Within r2SCAN meta-GGA, YAl (Pm-3m) is found to have a cell volume V of 46.80 Å³ and a number of atoms in the cell of 2.
ScTiCo$_2$ (P4/mmm, no. 123) was studied in PET-OMat-S (machine-learned potential), where its cell volume V (4 atoms) equals 56.96 Å³.
BaNdV2O6 (P4/mmm) was studied in r2SCAN meta-GGA, where its cell volume V (Z = 1) equals 118.5 Å³ and its volume per atom equals 11.85 Å³.
Within BEEF-vdW, Ir$_5$InAl$_4$ (P4/mmm, no. 123) is found to have a cell volume V (10 atoms) of 145.5 Å³.